1. SmMn2Ge2 (space group I4/mmm): r²SCAN energy above hull (E_hull) 0.0 meV per atom, total DOS at the Fermi energy 0.47 per eV per atom, bare linear specific-heat coefficient γb 5.50 mJ/(mol K²), density ρ 7.25 g cm⁻³, net magnetic moment excluding 4f moments 0.00 μB per formula unit
2. Ti9C2N4 (space group P-3c1): r²SCAN energy above hull (E_hull) 104 meV per atom, E_coh per atom 6.44 eV/atom, total DOS at the Fermi energy 0.68 per eV per atom, bare linear specific-heat coefficient γb 24.2 mJ/(mol K²), density ρ 4.97 g cm⁻³
3. Au5Zn4Bi (space group P4/mmm): r²SCAN energy above hull (E_hull) 59 meV per atom, E_coh per atom 2.66 eV/atom, total DOS at the Fermi energy 0.25 per eV per atom, bare linear specific-heat coefficient γb 5.9 mJ/(mol K²), density ρ 13.92 g cm⁻³, formation energy per atom including spin-orbit coupling -0.128 eV/atom
4. KNiPu2S4 (space group Cmcm): r²SCAN energy above hull (E_hull) 10 meV per atom, E_coh per atom 4.71 eV/atom, total DOS at the Fermi energy 0.34 per eV per atom, bare linear specific-heat coefficient γb 6.48 mJ/(mol K²), density ρ 6.32 g cm⁻³, formation energy per atom including spin-orbit coupling -1.712 eV/atom
5. TaFePt2 (space group P4/mmm): r²SCAN energy above hull (E_hull) 97 meV per atom, E_coh per atom 6.51 eV/atom, total DOS at the Fermi energy 0.61 per eV per atom, bare linear specific-heat coefficient γb 5.76 mJ/(mol K²), density ρ 17.56 g cm⁻³, formation energy per atom including spin-orbit coupling -0.513 eV/atom
6. YMgB (space group Cmcm): r²SCAN energy above hull (E_hull) 34 meV per atom, E_coh per atom 4.34 eV/atom, total DOS at the Fermi energy 0.51 per eV per atom, bare linear specific-heat coefficient γb 3.63 mJ/(mol K²), density ρ 3.55 g cm⁻³
7. Ti2Mn2IrPtAl2 (space group P-4m2): r²SCAN energy above hull (E_hull) 28 meV per atom, E_coh per atom 5.21 eV/atom, total DOS at the Fermi energy 0.38 per eV per atom, bare linear specific-heat coefficient γb 7.12 mJ/(mol K²), density ρ 9.55 g cm⁻³, formation energy per atom including spin-orbit coupling -0.730 eV/atom
8. CuIrO4 (space group Cmmm): r²SCAN energy above hull (E_hull) 21 meV per atom, E_coh per atom 4.47 eV/atom, total DOS at the Fermi energy 0.40 per eV per atom, bare linear specific-heat coefficient γb 5.70 mJ/(mol K²), density ρ 8.66 g cm⁻³, formation energy per atom including spin-orbit coupling -0.759 eV/atom
9. Mg3Zn8Al (space group R3m): r²SCAN energy above hull (E_hull) 47 meV per atom, E_coh per atom 1.79 eV/atom, total DOS at the Fermi energy 0.29 per eV per atom, bare linear specific-heat coefficient γb 8.3 mJ/(mol K²), density ρ 5.44 g cm⁻³
10. W8Mn (space group I4/mmm): r²SCAN energy above hull (E_hull) 84 meV per atom, E_coh per atom 7.36 eV/atom, total DOS at the Fermi energy 0.51 per eV per atom, bare linear specific-heat coefficient γb 10.71 mJ/(mol K²), density ρ 18.04 g cm⁻³, formation energy per atom including spin-orbit coupling 0.088 eV/atom
11. NiRuIrPt (space group P4mm): r²SCAN energy above hull (E_hull) 54 meV per atom, E_coh per atom 5.98 eV/atom, total DOS at the Fermi energy 0.90 per eV per atom, bare linear specific-heat coefficient γb 8.48 mJ/(mol K²), density ρ 16.89 g cm⁻³, formation energy per atom including spin-orbit coupling -0.041 eV/atom
12. YRh5SnP2 (space group P4/mmm): r²SCAN energy above hull (E_hull) 0.0 meV per atom, E_coh per atom 5.54 eV/atom, total DOS at the Fermi energy 0.29 per eV per atom, bare linear specific-heat coefficient γb 6.12 mJ/(mol K²), density ρ 9.40 g cm⁻³, formation energy per atom including spin-orbit coupling -0.937 eV/atom